Calculated properties

crystal, space group, theory, elastic constant (C11) [GPa], elastic constant (C12) [GPa], elastic constant (C13) [GPa], elastic constant (C33) [GPa], elastic constant (C44) [GPa], elastic constant (C66) [GPa]
ThAsS, P4/nmm, r2SCAN, 161, 75.8, 68.0, 182, 52.9, 60.7